TiO2(B) (C2/m)
functional: DFT-r2SCAN
density ρ: 3.72 g/cm3
decomposition energy (negative if stable): -149 meV atom⁻¹
cohesive energy (E_coh): 6.78 eV per atom
experiment: density = 3.73 g/cm³ (TiO2(B), monoclinic); TiO2 (phase not stated): cohesive energy = 435 kcal/mol

Ba2(BO3)Br (P-3m1)
functional: DFT-r2SCAN
density ρ: 4.68 g/cm3
decomposition energy (negative if stable): -18 meV atom⁻¹
cohesive energy (E_coh): 5.84 eV per atom

a-As–Te–Se (40 at.% As, 39 at.% Te and 21 at.% Se)
functional: r2SCAN+rVV10
remark: a learned potential made the glass
density ρ: 5.092 g/cm3
Young's modulus: 18.4 GPa
mean coordination number (MCN): 2.44
mean bond length ⟨d⟩: 2.578 Å
formation energy per atom: 0.0664 eV per atom

orthorhombic Cu3 O4 Sr1 (Pmmm)
functional: r2SCAN+U
density ρ: 5.99 g/cm3
decomposition energy (negative if stable): 49 meV atom⁻¹

trigonal Au3 Mn1 Pb2 Sn2 (P-3m1)
functional: DFT-r2SCAN
density ρ: 11.42 g/cm3
decomposition energy (negative if stable): 96 meV atom⁻¹
cohesive energy (E_coh): 3.27 eV per atom
D(E_F): 0.34 per eV per atom

Nb3Se4S2 (P3m1)
functional: r2SCAN+rVV10
density ρ: 5.48 g/cm3

In2S3 (R-3c)
functional: DFT-PBEsol
density ρ: 4.93 g/cm3
experiment: In2S3 (I41/amd): density = 4.63 g/cm³

amorphous Fe–Co–Nb–Zr alloy (65 at.% Fe, 17 at.% Co, 13 at.% Nb and 5 at.% Zr)
functional: DFT-r2SCAN
remark: a learned potential made the glass; some cells are partly ordered
density ρ: 7.98 g/cm3

orthorhombic Cd1 Ga1 In1 O4 (Cmcm)
functional: DFT-r2SCAN
density ρ: 6.68 g/cm3
decomposition energy (negative if stable): 49 meV atom⁻¹
cohesive energy (E_coh): 4.25 eV per atom

a-Al0.51Hf0.29Ti0.2Ox
functional: r2SCAN+rVV10
remark: a learned potential made the glass
density ρ: 5.483 g/cm3
Young's modulus: 141.267 GPa
⟨CN_cation⟩: 5.335
mean bond length ⟨d⟩: 1.941 Å
formation energy per atom: -3.391 eV per atom

cubic Al31 Ir32 Zn1 (Im-3m)
functional: DFT-r2SCAN
density ρ: 13.66 g/cm3
decomposition energy (negative if stable): 0 meV atom⁻¹
cohesive energy (E_coh): 6.35 eV per atom
D(E_F): 0.17 per eV per atom

Ca3LaFe4C4 (I4mm)
functional: DFT-r2SCAN
density ρ: 4.503 g/cm3
avg. NN distance r_NN: 2.236 Å
lattice parameter along the a axis: 4.887 Å
length of lattice vector c: 16.38 Å
average distance d_avg from Ca to the 13 nearest atoms: 3.109 Å
average distance d_avg from La to the 13 nearest atoms: 3.082 Å